tetragonal Be$_2$GeSiP$_4$ (No. 82) by ensemble Monte Carlo (on r2SCAN's valleys corrected by HSE06) → (v$_{peak}$ − v$_d$(2E_peak))/v$_{peak}$ for electrons 7 %, peak electron drift velocity 1.23 10⁷ cm/s, field required for 90% of maximum electron velocity 27 kV/cm, electron mobility parallel to the electric field (Monte Carlo) 1100 cm2/V·s, average energy per electron in an electric field of 100 kV/cm 0.295 eV, transient electron drift velocity averaged over the initial 50 nm at 100 kV/cm 1.50 10⁷ cm/s